Computed values

Q: What does r2SCAN+rVV10 give for GaAsCl in P-3m1?
A: The electron effective mass for density of states calculations is 0.48 m₀, the m*e along the lightest axis is 0.11 m₀, the energy separation to the next conduction band at the CBM is 1.01 eV, the DOS effective mass md* for holes is 1.61 m₀, the smallest principal effective mass of holes is 0.43 m₀ and the hole effective mass in the heaviest direction is 14.96 m₀.

Q: What does r2SCAN+rVV10 give for Mn4Se3S in P-43m?
A: The electron effective mass for density of states calculations is 1.10 m₀, the m*e along the lightest axis is 1.14 m₀, the largest principal value of the conduction-band effective mass tensor is 1.14 m₀, the energy separation to the next conduction band at the CBM is 0.48 eV, the DOS effective mass md* for holes is 9.15 m₀ and the smallest principal effective mass of holes is 4.95 m₀.

Task: estimate the r2SCAN+rVV10 result for Sn2WO6 in P3.
Answer: electron effective mass for density of states calculations 1.33 m₀, m*e along the lightest axis 0.74 m₀, largest principal value of the conduction-band effective mass tensor 4.77 m₀, energy separation to the next conduction band at the CBM 1.33 eV, DOS effective mass md* for holes 1.87 m₀ and smallest principal effective mass of holes 0.72 m₀

Q: What does r2SCAN give for Al2PbS4 in Cccm?
A: The electron effective mass for density of states calculations is 1.29 m₀, the m*e along the lightest axis is 0.49 m₀, the largest principal value of the conduction-band effective mass tensor is 5.41 m₀, the energy separation to the next conduction band at the CBM is 0.42 eV, the DOS effective mass md* for holes is 2.02 m₀ and the smallest principal effective mass of holes is 0.61 m₀.

Q: What does r2SCAN+rVV10 give for Hg2AgAsBr2 in I-42d?
A: The electron effective mass for density of states calculations is 0.15 m₀, the m*e along the lightest axis is 0.15 m₀, the largest principal value of the conduction-band effective mass tensor is 0.18 m₀, the energy separation to the next conduction band at the CBM is 2.96 eV, the DOS effective mass md* for holes is 1.13 m₀ and the smallest principal effective mass of holes is 1.15 m₀.

Q: What does r2SCAN+rVV10 give for VMnTl2I6 in Fm-3m?
A: The electron effective mass for density of states calculations is 0.76 m₀, the m*e along the lightest axis is 0.59 m₀, the largest principal value of the conduction-band effective mass tensor is 0.59 m₀, the energy separation to the next conduction band at the CBM is 0.96 eV, the DOS effective mass md* for holes is 7.93 m₀ and the smallest principal effective mass of holes is 3.29 m₀.

Q: What does r2SCAN+rVV10 give for AlGaSe3 in Cc?
A: The electron effective mass for density of states calculations is 0.23 m₀, the m*e along the lightest axis is 0.18 m₀, the largest principal value of the conduction-band effective mass tensor is 0.28 m₀, the energy separation to the next conduction band at the CBM is 0.36 eV, the DOS effective mass md* for holes is 2.49 m₀ and the smallest principal effective mass of holes is 0.52 m₀.

Task: estimate the r2SCAN+U result for CrSbO4 in I41md.
Answer: electron effective mass for density of states calculations 0.39 m₀, minimum energy separation to the next conduction band for states near the CBM 1.57 eV, m*e along the lightest axis 0.35 m₀, largest principal value of the conduction-band effective mass tensor 0.42 m₀, energy separation to the next conduction band at the CBM 1.70 eV and DOS effective mass md* for holes 3.07 m₀

Q: What does r2SCAN+rVV10 give for SrTa2N4 in P2/c?
A: The electron effective mass for density of states calculations is 1.30 m₀, the m*e along the lightest axis is 0.53 m₀, the largest principal value of the conduction-band effective mass tensor is 1.23 m₀, the energy separation to the next conduction band at the CBM is 0.15 eV, the DOS effective mass md* for holes is 0.97 m₀ and the smallest principal effective mass of holes is 0.23 m₀.

Task: estimate the r2SCAN result for Ge6HBr5 in P3m1.
Answer: electron effective mass for density of states calculations 0.34 m₀, m*e along the lightest axis 0.11 m₀, energy separation to the next conduction band at the CBM 0.06 eV, DOS effective mass md* for holes 1.20 m₀, smallest principal effective mass of holes 0.34 m₀ and energy separation between the highest and second-highest valence bands at the VBM k-point 0.00 eV

Task: estimate the r2SCAN+rVV10 result for ThTi2O6 in C2/m.
Answer: electron effective mass for density of states calculations 3.59 m₀, m*e along the lightest axis 1.33 m₀, largest principal value of the conduction-band effective mass tensor 31.57 m₀, energy separation to the next conduction band at the CBM 0.40 eV, DOS effective mass md* for holes 4.18 m₀ and smallest principal effective mass of holes 1.02 m₀